Computed values

Formula & Symmetry & Functional & Result & lab value \\
\hline
CuNiO2 & C2/m, monoclinic & r2SCAN+U & density 6.74 g/cm³; energy above competing phases 62 meV/atom & - \\
BaAu5 & P6/mmm, hexagonal & r2SCAN meta-GGA & density 13.96 g/cm³; energy above competing phases -53 meV/atom; cohesive energy 3.68 eV/atom; states at Fermi level 0.48 per eV per atom & - \\
CaTa2O6 & P-31m & HSE06 hybrid DFT & calculated band gap 5.85 eV & CaTa2O6 (phase not stated): band gap = 4.0 eV \\
Pb5S2Se3 & C2/m, monoclinic & GGA-PBE & calculated band gap 0.45 eV & - \\